Simulation summary

1. Bi12NiO20 [I23]: r2SCAN energy above hull (E_hull) 27 meV/atom, atomisation energy per atom 3.92 eV/atom, DOS at the Fermi level 0.06 per eV per atom, bare Sommerfeld coefficient 5.0 mJ/(mol K²), mass per unit volume 9.09 g/cm³, SOC-corrected formation energy -1.070 eV/atom
2. HfRh5 [Cmmm, orthorhombic]: r2SCAN energy above hull (E_hull) 32 meV/atom, atomisation energy per atom 6.08 eV/atom, DOS at the Fermi level 1.17 per eV per atom, bare Sommerfeld coefficient 16.62 mJ/(mol K²), mass per unit volume 13.1 g/cm³, SOC-corrected formation energy -0.489 eV/atom
3. SrAgAu2Al [I-4m2, tetragonal]: r2SCAN energy above hull (E_hull) 94 meV/atom, atomisation energy per atom 3.53 eV/atom, DOS at the Fermi level 0.32 per eV per atom, bare Sommerfeld coefficient 3.75 mJ/(mol K²), mass per unit volume 9.21 g/cm³, SOC-corrected formation energy -0.523 eV/atom
4. Ba3Mg3Ag2 [Pnma]: r2SCAN energy above hull (E_hull) 53 meV/atom, atomisation energy per atom 2.25 eV/atom, DOS at the Fermi level 0.62 per eV per atom, bare Sommerfeld coefficient 11.60 mJ/(mol K²), mass per unit volume 4.26 g/cm³
5. CaCo4Ga8 [I4/mmm, tetragonal]: r2SCAN energy above hull (E_hull) 49 meV/atom, atomisation energy per atom 3.60 eV/atom, DOS at the Fermi level 0.37 per eV per atom, bare Sommerfeld coefficient 11.3 mJ/(mol K²), mass per unit volume 7.42 g/cm³
6. La3Ga4Ge [I4/mcm]: r2SCAN energy above hull (E_hull) 94 meV/atom, atomisation energy per atom 4.14 eV/atom, DOS at the Fermi level 0.53 per eV per atom, bare Sommerfeld coefficient 10.08 mJ/(mol K²), mass per unit volume 6.41 g/cm³
7. Y2MnGa6 [Fm-3m]: r2SCAN energy above hull (E_hull) 0.0 meV/atom, atomisation energy per atom 3.75 eV/atom, DOS at the Fermi level 0.25 per eV per atom, bare Sommerfeld coefficient 5.22 mJ/(mol K²), mass per unit volume 6.52 g/cm³
8. TlVAsO6 [C2, monoclinic]: r2SCAN energy above hull (E_hull) 83 meV/atom, atomisation energy per atom 4.58 eV/atom, DOS at the Fermi level 0.02 per eV per atom, bare Sommerfeld coefficient 0.45 mJ/(mol K²), mass per unit volume 6.96 g/cm³, SOC-corrected formation energy -1.603 eV/atom
9. Cs3NaU2S6 [C2/m, monoclinic]: r2SCAN+rVV10 energy above hull (E_hull) 0.0 meV/atom, atomisation energy per atom 4.55 eV/atom, DOS at the Fermi level 0.16 per eV per atom, bare Sommerfeld coefficient 4.4 mJ/(mol K²), mass per unit volume 5.12 g/cm³, SOC-corrected formation energy -1.732 eV/atom
10. Mg3Pd12Sn [P4/mmm, tetragonal]: r2SCAN energy above hull (E_hull) 12 meV/atom, atomisation energy per atom 4.07 eV/atom, DOS at the Fermi level 0.78 per eV per atom, bare Sommerfeld coefficient 29.6 mJ/(mol K²), mass per unit volume 9.89 g/cm³, SOC-corrected formation energy -0.462 eV/atom
11. HfZrRhPd [F-43m, cubic]: r2SCAN energy above hull (E_hull) 103 meV/atom, atomisation energy per atom 6.11 eV/atom, DOS at the Fermi level 0.83 per eV per atom, bare Sommerfeld coefficient 7.80 mJ/(mol K²), mass per unit volume 11.12 g/cm³, SOC-corrected formation energy -0.712 eV/atom
12. La2MnAgC [P4/mmm, tetragonal]: r2SCAN energy above hull (E_hull) 7 meV/atom, atomisation energy per atom 4.55 eV/atom, DOS at the Fermi level 0.66 per eV per atom, bare Sommerfeld coefficient 7.75 mJ/(mol K²), mass per unit volume 6.64 g/cm³
13. Mn3O(PO4)3 [P21/m]: r2SCAN+U energy above hull (E_hull) 61 meV/atom, DOS at the Fermi level 0.10 per eV per atom, bare Sommerfeld coefficient 4.4 mJ/(mol K²), mass per unit volume 3.42 g/cm³
14. Ce3Os4Ge13 [P4_2mc, tetragonal]: r2SCAN energy above hull (E_hull) 51 meV/atom, atomisation energy per atom 5.09 eV/atom, DOS at the Fermi level 0.49 per eV per atom, bare Sommerfeld coefficient 23.4 mJ/(mol K²), mass per unit volume 9.45 g/cm³, SOC-corrected formation energy -0.346 eV/atom
15. La2Ni4Ge3Sb [P4mm, tetragonal]: r2SCAN energy above hull (E_hull) 40 meV/atom, atomisation energy per atom 4.77 eV/atom, DOS at the Fermi level 0.68 per eV per atom, bare Sommerfeld coefficient 16.1 mJ/(mol K²), mass per unit volume 7.80 g/cm³, SOC-corrected formation energy -0.704 eV/atom
16. Cr2MnAl [P4mm, tetragonal]: r2SCAN energy above hull (E_hull) 72 meV/atom, atomisation energy per atom 3.54 eV/atom, DOS at the Fermi level 0.58 per eV per atom, bare Sommerfeld coefficient 5.52 mJ/(mol K²), mass per unit volume 5.78 g/cm³
17. Co2N [P-31m, trigonal]: r2SCAN energy above hull (E_hull) 208 meV/atom, atomisation energy per atom 4.54 eV/atom, DOS at the Fermi level 0.90 per eV per atom, bare Sommerfeld coefficient 6.39 mJ/(mol K²), mass per unit volume 8.08 g/cm³ [measured: Co2N (Pnnm): density = 7.66 g/cm³ (X-ray density)]
18. LaY7Sc2 [Immm, orthorhombic]: r2SCAN energy above hull (E_hull) 65 meV/atom, atomisation energy per atom 4.02 eV/atom, DOS at the Fermi level 1.25 per eV per atom, bare Sommerfeld coefficient 29.4 mJ/(mol K²), mass per unit volume 4.38 g/cm³
19. Ca3Ag4Si4 [Immm, orthorhombic]: r2SCAN energy above hull (E_hull) 79 meV/atom, atomisation energy per atom 3.64 eV/atom, DOS at the Fermi level 0.42 per eV per atom, bare Sommerfeld coefficient 10.8 mJ/(mol K²), mass per unit volume 4.80 g/cm³
20. IrCuZn2 [P4/mmm, tetragonal]: r2SCAN energy above hull (E_hull) 0.0 meV/atom, atomisation energy per atom 3.72 eV/atom, DOS at the Fermi level 0.25 per eV per atom, bare Sommerfeld coefficient 2.36 mJ/(mol K²), mass per unit volume 12.32 g/cm³, SOC-corrected formation energy -0.222 eV/atom
21. TaSn [P2_13, cubic]: r2SCAN energy above hull (E_hull) 109 meV/atom, atomisation energy per atom 5.56 eV/atom, DOS at the Fermi level 0.34 per eV per atom, bare Sommerfeld coefficient 1.62 mJ/(mol K²), mass per unit volume 12.51 g/cm³, SOC-corrected formation energy 0.040 eV/atom
22. Sc8GaAl2 [Immm, orthorhombic]: r2SCAN energy above hull (E_hull) 95 meV/atom, atomisation energy per atom 4.11 eV/atom, DOS at the Fermi level 0.67 per eV per atom, bare Sommerfeld coefficient 17.5 mJ/(mol K²), mass per unit volume 3.33 g/cm³
23. Ni6Cu5Si [Cmmm, orthorhombic]: r2SCAN energy above hull (E_hull) 57 meV/atom, atomisation energy per atom 4.43 eV/atom, DOS at the Fermi level 0.29 per eV per atom, bare Sommerfeld coefficient 8.3 mJ/(mol K²), mass per unit volume 8.92 g/cm³
24. ScHfIn6 [P4/mmm]: r2SCAN energy above hull (E_hull) 44 meV/atom, atomisation energy per atom 3.36 eV/atom, DOS at the Fermi level 0.31 per eV per atom, bare Sommerfeld coefficient 5.92 mJ/(mol K²), mass per unit volume 8.46 g/cm³, SOC-corrected formation energy -0.270 eV/atom
25. TaMn12 [Fmm2]: r2SCAN energy above hull (E_hull) 138 meV/atom, atomisation energy per atom 3.47 eV/atom, DOS at the Fermi level 0.63 per eV per atom, bare Sommerfeld coefficient 19.4 mJ/(mol K²), mass per unit volume 7.77 g/cm³, SOC-corrected formation energy 0.118 eV/atom
26. CsNa2Pu2Br7 [I4/mmm]: r2SCAN+rVV10 energy above hull (E_hull) 56 meV/atom, atomisation energy per atom 3.54 eV/atom, DOS at the Fermi level 0.04 per eV per atom, bare Sommerfeld coefficient 1.1 mJ/(mol K²), mass per unit volume 4.97 g/cm³, SOC-corrected formation energy -1.742 eV/atom
27. Li6Ce4F19 [I23, cubic]: r2SCAN+U energy above hull (E_hull) 3 meV/atom, DOS at the Fermi level 0.61 per eV per atom, bare Sommerfeld coefficient 41.5 mJ/(mol K²), mass per unit volume 4.98 g/cm³
28. Mg2Pd5Au5 [C2/m, monoclinic]: r2SCAN energy above hull (E_hull) 12 meV/atom, atomisation energy per atom 3.82 eV/atom, DOS at the Fermi level 0.29 per eV per atom, bare Sommerfeld coefficient 8.3 mJ/(mol K²), mass per unit volume 13.44 g/cm³, SOC-corrected formation energy -0.404 eV/atom
29. Hf4Fe3Cu [P4/mmm, tetragonal]: r2SCAN energy above hull (E_hull) 71 meV/atom, atomisation energy per atom 5.55 eV/atom, DOS at the Fermi level 0.55 per eV per atom, bare Sommerfeld coefficient 10.32 mJ/(mol K²), mass per unit volume 12.35 g/cm³, SOC-corrected formation energy -0.141 eV/atom
30. Sc2NiGe [P2_1/m, monoclinic]: r2SCAN energy above hull (E_hull) 32 meV/atom, atomisation energy per atom 4.89 eV/atom, DOS at the Fermi level 0.17 per eV per atom, bare Sommerfeld coefficient 1.60 mJ/(mol K²), mass per unit volume 5.15 g/cm³
31. LaZn2P2 [P-3m1, trigonal]: r2SCAN energy above hull (E_hull) 46 meV/atom, atomisation energy per atom 3.58 eV/atom, DOS at the Fermi level 0.37 per eV per atom, bare Sommerfeld coefficient 4.40 mJ/(mol K²), mass per unit volume 5.49 g/cm³
32. Mn3NiPd12 [P4/mmm]: r2SCAN energy above hull (E_hull) 20 meV/atom, atomisation energy per atom 4.23 eV/atom, DOS at the Fermi level 0.87 per eV per atom, bare Sommerfeld coefficient 33.0 mJ/(mol K²), mass per unit volume 10.63 g/cm³